Simulation summary

GdVP2O8 in C2 by r2SCAN+U → distance to the next valence band of its spin 0.36 eV
RaGdCuSe3 in Cmcm by r2SCAN+rVV10 shifted to the HSE06 gap → computed onset above band gap 0.70 eV, onset of direct absorption at 10 per μm 3.21 eV, direct absorption at 589 nm 0.00 per μm, efficiency of an ideal solar cell 0.5 μm thick by direct absorption 8.1 %
Ba2B2O5 in P2_1/c by r²SCAN → elastic constant (C44) 18.7 GPa, elastic constant (C55) 29.3 GPa, elastic constant (C66) 30.0 GPa, elastic constant (C15) 11.7 GPa, elastic constant (C25) -0.5 GPa, elastic constant (C35) 9.3 GPa
lanthanum hafnium oxide (La2HfO5) in Pnma by r²SCAN → mean phonon frequency (La) 138 cm-1, mean phonon frequency (Hf) 176 cm-1, mean phonon frequency (O) 389 cm-1
PaHBr6 in P-1 by r2SCAN+rVV10 → mean Bader charge (Pa) 2.42 e, mean Bader charge (H) 0.29 e, mean Bader charge (Br) -0.45 e
InSbS in C2/m by r2SCAN+rVV10 shifted to the HSE06 gap → refractive index at long wavelengths 2.95, electronic permittivity 8.68, refractive index at 589 nm 3.55, birefringence at long wavelengths 0.289, birefringence at 589 nm 0.671, onset of direct absorption at 1 per μm 1.94 eV
AlC3N5 in Pnma by r2SCAN+rVV10 → volume 9.5 Å³/atom
ordered HgSn0.5Si0.5As2 in I-4, under biaxial strain of +1% in the (001) plane by GGA-PBEsol → energy relative to the unstrained cell 1.150 meV/atom, mean in-plane stress, positive in tension 0.703 GPa
SrAl2Sn2 in P-3m1 by r²SCAN → permittivity at 633 nm (ε1) 20, permittivity at 633 nm (ε2) 16
ordered PbI0.75Br1.25 in P3m1 by r2SCAN+rVV10 → energy of formation -0.91 eV/atom
manganese chromium selenide (MnCr2Se4) in Fd-3m by r²SCAN → energy above hull 0.0 meV/atom, cohesive energy 3.80 eV/atom, density 5.21 g/cm³
Mn-Al compound MnAl2 in Fddd by r²SCAN (remark: doubtful) → volume 14.1 Å³/atom
cesium silver aluminum fluoride (CsAgAlF6) in C2 by SevenNet-l3i5 (machine-learned potential) (remark: doubtful) → lowest optical phonon at the zone centre (negative if imaginary) 42.05 cm⁻¹
LuFe2Si2 in I4/mmm, (001) surface, ending in half a plane of Lu over Si by r²SCAN → moment within spheres of topmost atoms (Fe) 2.47 μB
La2GeO4Se in Pbcm by r²SCAN → energy of formation -2.87 eV/atom
strontium manganese platinum germanide (Sr2MnPt3Ge4) in P-4m2 by r²SCAN → quadrupole coupling size (Mn) 13.7 MHz, highest NQR line (Mn) 4.10 MHz
yttrium scandium nitride (YScN2) in P3m1 by r2SCAN+SOC → volume 13.0 Å³/atom
Rb-K-Ga compound RbKGa3 in I4/mmm by r2SCAN shifted to the HSE06 gap → refractive index at 589 nm (across c) 5.54, refractive index at 589 nm (along c) 4.17
FeBr2F2 in Cmmm by HSE → sizes of the largest moments within atomic spheres (Fe) 3.98 μB, sizes of the largest moments within atomic spheres (F) 0.18 μB
Bi10O24Se3 in C2 by r²SCAN → computed non-polar reference's band gap 2.09 eV
Mn-Au-Zn compound MnAu8Zn2 in C2/m by r²SCAN → resistivity times mean free path along worst axis 14.7 ×10⁻¹⁶ Ω m², spin polarisation of current 32 %
CaIn6Sn in P4/mmm by r²SCAN → plasma frequency 6.47 eV, rms Fermi velocity 9.61 ×10⁵ m/s, resistivity times mean free path 12.0 ×10⁻¹⁶ Ω m², lowest plasma frequency 6.35 eV, highest plasma frequency 6.72 eV, resistivity times mean free path along best axis 11.3 ×10⁻¹⁶ Ω m²
iron cobalt germanide (Fe4CoGe2) in R-3m by r²SCAN → states at the Fermi level 0.53 per eV per atom
MoMgSrBaO6 in F-43m by r2SCAN+SOC → volume 12.8 Å³/atom